Computed values

| formula | case | theory | Eb for (Ca_Hf-Li_i)^{-} from Ca_Hf^{2-} + Li_i^{+} (> 0 is attractive) [eV] |
|---|---|---|---|
| m-HfO2 | interstitial Li neighboring a Ca-for-Hf substitution | HSE06 | 0.77 |